DFT results

[GGA-PBEsol] YbFe2O4 [R-3m] (remark: doubtful): unit cell volume (hexagonal axes, 21 atoms) = 249.4 Å³, volume per atom = 11.88 Å³
[DFT-LDA] calcite-type nitrate of soda: unit cell volume (hexagonal axes) = 337.2 Å³, number of atoms in the cell = 30
[r2SCAN meta-GGA] Cd3Hf3Os4Zr3 [I4mm, No. 107]: unit cell volume = 490.9 Å³, number of atoms in the cell = 26
[AM05] As2LaPd2 [I4/mmm, No. 139]: unit cell volume = 189.4 Å³, number of formula units Z = 2
[r2SCAN meta-GGA] Sc4InN5 [I4/mmm]: unit cell volume (20 atoms) = 232.9 Å³, volume per atom = 11.65 Å³
[SevenNet-0 (machine-learned potential)] TaAu2 [Cmmm]: unit cell volume = 214.7 Å³, number of formula units Z = 4
[r2SCAN+rVV10] NaHgBi2 [P4/mmm]: unit cell volume = 111.8 Å³, number of atoms in the cell = 4
[HSE06 hybrid DFT] As4CuZr2 [P-4m2, No. 115]: unit cell volume (7 atoms) = 129.1 Å³